Calculated properties

- molysite (FeCl3) (R-3): r2SCAN+U+rVV10 conventional cell volume (hexagonal axes) 553.9 Å³, number of formula units Z 6, volume per atom 23.08 Å³